Computed values

1. I-42d AgAlSe2(110) on I-42d AgInS2(110), fit 2: HSE06 (remark: not checked against measurements) valence offset (film less substrate) 0.01 eV, conduction offset (film less substrate) 0.87 eV
2. La₂Y₂CBi₂ (I4/mmm): r2SCAN+rVV10 log moment slope with log volume 3.05, hydrostatic bulk modulus 65.5 GPa
3. In₂Ca₃Si₃O₁₂ (Ia3̄d): r²SCAN electron density of states mass 0.44 m_e, effective density of conduction states at 300 K 7.3e+18 per cm³, distance to the next conduction band 1.33 eV, hole mass 14 m_e, hole density of states mass 24 m_e, effective density of valence states at 300 K 3e+21 per cm³
4. RbFeCrTe3 (P21/m): r2SCAN+rVV10 calculated band gap with spin-orbit coupling 0.00 eV
5. AlZr₂N(112̄0) slab (R3̄m), 4.8 Å film: r2SCAN+rVV10 work function 3.45 eV
6. ZnSn₂PbTe₄ (C2/m), on the lattice of CdSn2ZnTe4: PBEsol (remark: without LO-TO splitting) top optical phonon 133 cm-1
7. KVO₂(IO₃)₂·H₂O (P2₁2₁2₁): r2SCAN shifted to the HSE06 gap onset of direct absorption at 1 per μm 4.57 eV, calculated onset above band gap 0.08 eV, onset of direct absorption at 10 per μm 4.63 eV, direct absorption at 589 nm 0.00 per μm, efficiency of an ideal solar cell 0.5 μm thick by direct absorption 0.0 %
8. GaZnHfMg (Pmmm): HSE06 (remark: without LO-TO splitting) top optical phonon 296 cm-1